Calculated properties

r2SCAN run on DyAg2In in #225 finished: superconducting gap without 4f moments = 0.018 meV, London penetration depth without 4f moments = 47 nm, coherence length without 4f moments = 6400 nm, Sommerfeld coefficient with phonon enhancement = 4.6 mJ/(K² mol of formula units), states of both spins at Fermi level = 0.35 per eV per atom, plasma energy = 4.9 eV